DFT results

According to DFT-r2SCAN, AgRh2Zr [P4/mmm] has an average partial charge on zirconium by Bader partitioning of 1.73 e, an average partial charge on rhodium by Bader partitioning of -0.72 e and an average partial charge on silver by Bader partitioning of -0.29 e. According to r2SCAN with HSE06 band edges, Nb incorporated on the W sublattice in tetragonal BaO4W has an ε(2+/+) − Ev of 0.80 eV, an Ec − ε(2+/+) of 5.52 eV, an ε(0/-) − Ev of 1.88 eV and an Ec − ε(0/-) of 4.44 eV. According to DFT-r2SCAN, ordered Hf0.75Ti0.25Pt [Pm] has a bare plasma frequency ωpl of 3.02 eV, a vF,rms of 3.21 ×10⁵ m/s, an interconnect figure of merit ρλ of 18.7 ×10⁻¹⁶ Ω m², a plasma frequency along the direction where it is lowest of 2.75 eV, a maximum plasma frequency of 3.45 eV and an electrical resistivity times electron mean free path (ρ·λ) for transport along the best axis of 15.4 ×10⁻¹⁶ Ω m². At the DFT-r2SCAN level, CuS7SiSm3 [P63] shows an E_f of -1.80 eV atom⁻¹. According to r2SCANh, Ni3Fe5AlCr3O15N [Cm] has an Eg (r2SCANh) of 1.50 eV and a ΔEg (smallest vertical gap minus band gap, r²SCANh) of 0.13 eV. According to DFT-r2SCAN, MoO4Zn [P21/c] has a highest polar LO phonon frequency of 971 cm⁻¹. At the DFT-r2SCAN level, CaCsN3O6 [R3] shows a specific isochoric heat capacity cv at T = 298 K of 0.635 J g⁻¹ K⁻¹. According to DFT-r2SCAN, C3N6Nd2 [C2/m] has a me* of 0.80 m0. At the DFT-r2SCAN level, LuPdP [Amm2] shows a unit-cell edge length a of 3.745 Å, a b of 4.080 Å, a c lattice constant of 7.071 Å, a ρ of 9.603 g/cm3, a mean distance to the closest neighbouring atom of 2.574 Å and a mean bond length at the Pd site for 3-fold coordination of 2.356 Å. At the r2SCAN+rVV10 with HSE06 band edges level, N incorporated on the Se sublattice in ordered CdSe0.25S0.75 [Pmn21] (under the most favorable growth conditions for the defect) (remark: further charges may be stable) shows a formation energy at the VBM for charge state +2 of 3.98 eV, a formation energy at the VBM for charge state +1 of 3.89 eV, a formation energy at the VBM for charge state 0 of 3.54 eV and a formation energy at the VBM for charge state -1 of 4.07 eV. According to PBEsol+DMFT at 600 K with a fixed double counting, paramagnetic, Mn3MoTiZr [P63mc] (double counting: fixed, bands: pbesol, kelvin: 600) has a paramagnetic DMFT band gap of 0.0 eV, a mass renormalisation factor within DMFT of 2.05, a γ per formula unit (DMFT) of 48.2 mJ/(mol K²), a largest dynamically screened local magnetic moment along a single axis in the paramagnetic phase (DMFT) of 1.16 Bohr magnetons and a largest equal-time local moment ⟨m_z²⟩^(1/2) from dynamical mean-field theory (DMFT) of 2.40 Bohr magnetons. At the r2SCAN+rVV10 level, cubic Sr3SnO (110) covered by hexagonal TaB2 (10-11) shows a work of separation per unit area of 1.18 J/m2, a minimum atom–atom distance between film and substrate of 2.70 Å and a contact potential difference of 2.61 eV. According to DFT-PBEsol, Fe3PbSb2 [P-6m2] has a lowest zone-center optical phonon frequency (negative if imaginary) of 70.30 cm⁻¹. According to HSE06 with spin–orbit coupling, p-type transport in As2CdK4 [R-3m] has a 300 K Seebeck coefficient when doped to 1e+18 carriers per cubic centimeter of 738 μV K⁻¹, a 300 K Seebeck coefficient when doped to 1e+19 carriers per cubic centimeter of 540 μV K⁻¹, a 300 K Seebeck coefficient when doped to 1e+20 carriers per cubic centimeter of 343 μV K⁻¹ and a 300 K Seebeck coefficient when doped to 1e+21 carriers per cubic centimeter of 150 μV K⁻¹. At the DFT-r2SCAN level, In4Y [Imma] shows an Y-4d N(EF) per eV per Y atom of 0.46, an In-5s N(EF) per eV per In atom of 0.091 and an In-5p N(EF) per eV per In atom of 0.21. At the DFT-r2SCAN level, Ga4NiY [Cmcm] shows a bare plasma frequency ωpl of 4.78 eV, a vF,rms of 7.01 ×10⁵ m/s, an interconnect figure of merit ρλ of 16.3 ×10⁻¹⁶ Ω m², a plasma frequency along the direction where it is lowest of 3.60 eV, a maximum plasma frequency of 5.45 eV and an electrical resistivity times electron mean free path (ρ·λ) for transport along the best axis of 13.3 ×10⁻¹⁶ Ω m². According to DFT-r2SCAN, CrO6PtRh [P-31c] has a net magnetization of 0.11 μB per atom. At the DFT-r2SCAN level, InRh3Y2 [R-3m] shows a ρ of 8.73 g/cm3, a signed distance to the hull of all other phases (positive above) of 87 meV/atom, a cohesive energy per atom of 5.24 eV atom⁻¹ and a DOS at the Fermi level of 0.55 per eV per atom. According to DFT-HSE06, a (010)-oriented surface of BaCuP3Si2 [P21/m] (BaCuP-terminated, with SiP beneath, from the bulk band edges) has a surface ionisation energy of 3.91 eV. According to r2SCAN+U, γ-CoV2O6 [P-1] has a vibrational contribution to the free energy at 50 K of 75 meV/atom, a vibrational contribution to the free energy at 100 K of 74 meV/atom, a vibrational contribution to the free energy at 200 K of 67 meV/atom, a vibrational contribution to the free energy at 298 K of 52 meV/atom, a vibrational contribution to the free energy at 600 K of -26 meV/atom and a vibrational contribution to the free energy at 1000 K of -185 meV/atom. At the DFT-r2SCAN level, BaNi3As3 [Pm-3n] shows a L* of 85, a CIELAB red-green coordinate a* of -3, a b* of 15 and a CIELAB chroma of 16. According to DFT-r2SCAN, NaO12Sr3Ta4 [Im-3] has a reflectance contrast between polarisations at 633 nm of 0 points, an average interband ε2 from 800 to 2500 nm of 0.4, a volume-normalized absorption cross-section of a small spherical particle in water, averaged over λ = 700–1350 nm of 56.3 μm² per μm³ and a volume-normalized absorption cross-section of a small spherical particle in water, averaged over λ = 400–700 nm of 9.3 μm² per μm³. According to r2SCAN with spin–orbit coupling, HoAgTe2 [P-421m] (remark: The undoped crystal's own electrons and holes change the coefficient by 10 μV/K or more up to 10¹⁸ per cm³ at 900 K, and the second set's often at heavier doping and lower temperature too. Those values hang on the gap, and on giving electrons and holes the same relaxation time. r2SCAN usually makes a gap too narrow. In the DFT code and without spin-orbit coupling, HSE06 gives these bands a gap of 1.42 eV) has an intrinsic thermopower at 600 K with a scattering rate proportional to the density of states of 455 μV K⁻¹ and an intrinsic thermopower at 900 K with a scattering rate proportional to the density of states of 270 μV K⁻¹. At the DFT-r2SCAN level, PdTe [F-43m] (remark: doubtful) shows an average vF of 7.569 10⁵ m/s. At the DFT-r2SCAN level, a (001)-oriented surface of CuFeGe2Mn [Pmma] (terminated by 2 Cu, with Fe beneath) shows an electron work function of 4.63 eV. According to HSE06+D3, AsClTe [P63mc] (-2.4% [1-100] uniaxial strain) has a unit-cell edge length a of 3.806 Å, a c lattice constant of 12.46 Å, a ρ of 4.981 g/cm3, a mean distance to the closest neighbouring atom of 2.727 Å, a shortest Te–neighbor distance in the first coordination shell of 2.716 Å and a d_max from Te to its first coordination shell of 2.735 Å. According to DFT-r2SCAN, AgCu3Pd2 [I4/mmm] (I4/mmm configuration, 56% heteroatomic pairs) has an E_f of -0.08 eV atom⁻¹. At the DFT-HSE06 level, O6PbSrTc2 [R32] shows a calculated band-gap energy of 2.68 eV. According to DFT-PBEsol, MgLiCuGeSTe3 [P1] has an E_f of -0.50 eV atom⁻¹. According to DFT-HSE06, Au incorporated on the Ag sublattice in AgCa2In [Fm-3m] (1-in-8 replacement) has an energy of substitution of -0.73 eV. According to PET-OMat-S (machine-learned potential), Cr3Ru4Zn [R-3m] (remark: without LO-TO splitting) has a highest optical phonon frequency at Γ of 238 cm⁻¹. At the DFT-r2SCAN level, BaCaLa2Rh [P4/mmm] shows a width of the hyperbolic region of 0.00 eV and an average interband ε₂ between 800 and 2500 nm of 29.